formula & space group & functional & result \\
\hline
ScVRu$_{2}$ & Fm-3m & r²SCAN & E$_{f}$ -0.50 eV/atom \\
In$_{3}$Bi & I4/mmm & r²SCAN+rVV10 & principal EFG component V$_{zz}$ at the Bi site 6.65 ×10²¹ V/m²; EFG asymmetry parameter η at the Bi site 0.00; Bi NQCC (absolute value) 67.9 MHz; highest nuclear quadrupole resonance frequency of bismuth 11.3 MHz \\
Ti$_{5}$VRu$_{6}$ & Immm & r²SCAN & D(E$_{F}$) 0.32 per eV per atom \\
Rb$_{2}$Pu$_{2}$F$_{7}$ & Cmmm & r²SCAN & magnetization 0.59 T; spin polarisation at the Fermi level 97 % \\